Computed values

monoclinic Ag₅Sb (C2/m, no. 12) was studied in r2SCAN meta-GGA, where its interband ε2 averaged over 800–2500 nm equals 36.